DFT results

formula	space group	system	method	remark	result	experiment
ZnCaSrSb2	Cmc21	-	r²SCAN+rVV10	-	isochoric molar heat capacity at 50 K 54.5 J/(mol K); isochoric molar heat capacity at 100 K 95.5 J/(mol K); isochoric molar heat capacity at 200 K 116.0 J/(mol K); isochoric molar heat capacity at 298 K 120.5 J/(mol K); isochoric molar heat capacity at 600 K 123.5 J/(mol K); isochoric molar heat capacity at 1000 K 124.5 J/(mol K)	-
gamma-cuprous bromide (CuBr)	-	-	r2SCAN	-	isochoric molar heat capacity at 50 K 24.8 J/(mol K); isochoric molar heat capacity at 100 K 39.6 J/(mol K); isochoric molar heat capacity at 200 K 46.8 J/(mol K); isochoric molar heat capacity at 298 K 48.4 J/(mol K); isochoric molar heat capacity at 600 K 49.6 J/(mol K); isochoric molar heat capacity at 1000 K 49.8 J/(mol K)	heat capacity = 54.6 J/(mol K) (300 K)
Al0.56Lu0.33Ti0.11O1.555 glass	-	-	r²SCAN+rVV10	a learned potential made the glass	phonon entropy at 300 K 2.07 k_B per atom; ZPE 78.4 meV/atom	-
B1 barium monoselenide (BaSe)	-	-	r²SCAN+rVV10	-	isochoric molar heat capacity at 50 K 27.0 J/(mol K); isochoric molar heat capacity at 100 K 42.0 J/(mol K); isochoric molar heat capacity at 200 K 47.6 J/(mol K); isochoric molar heat capacity at 298 K 48.8 J/(mol K); isochoric molar heat capacity at 600 K 49.6 J/(mol K); isochoric molar heat capacity at 1000 K 49.8 J/(mol K)	-
MnCo4Al5	R-3m	-	r²SCAN, harmonic, at constant volume	-	CV(298 K) from r2SCAN harmonic phonons 216 J/(mol K)	-
Y8NiIn3	P63mc	-	r2SCAN	-	hull distance 0.0 meV/atom; cohesive energy of the solid 4.19 eV per atom; total DOS at the Fermi energy 0.54 per eV per atom; bare Sommerfeld coefficient 15.2 mJ/(mol K²); theoretical density 5.60 g/cc	-
(100)-oriented Nb2TiAs surface	I-4	t_film = 10.2 Å	PBEsol+DMFT	-	linear specific heat coefficient γ 10.968 mJ/(mol K²)	-
RhYCa2	Amm2	-	r²SCAN+rVV10	-	hull distance 122 meV/atom; cohesive energy of the solid 3.96 eV per atom; total DOS at the Fermi energy 0.58 per eV per atom; bare Sommerfeld coefficient 5.48 mJ/(mol K²); theoretical density 3.63 g/cc	-
VBaSe3	Pm-3m	-	PBEsol+DMFT	-	linear specific heat coefficient γ 23.440 mJ/(mol K²)	-
Al6Zn2Ca	P4/mmm	-	r2SCAN	-	hull distance 44 meV/atom; cohesive energy of the solid 3.10 eV per atom; total DOS at the Fermi energy 0.40 per eV per atom; bare Sommerfeld coefficient 8.55 mJ/(mol K²); theoretical density 3.47 g/cc	-
RhFe2Cr	I4/mmm	-	r2SCAN	-	hull distance 102 meV/atom; cohesive energy of the solid 4.61 eV per atom; total DOS at the Fermi energy 0.75 per eV per atom; bare Sommerfeld coefficient 7.08 mJ/(mol K²); theoretical density 8.53 g/cc	-
FeNb2B2	Cmmm	-	r2SCAN	-	hull distance 54 meV/atom; cohesive energy of the solid 6.61 eV per atom; total DOS at the Fermi energy 0.32 per eV per atom; bare Sommerfeld coefficient 3.80 mJ/(mol K²); theoretical density 7.58 g/cc	-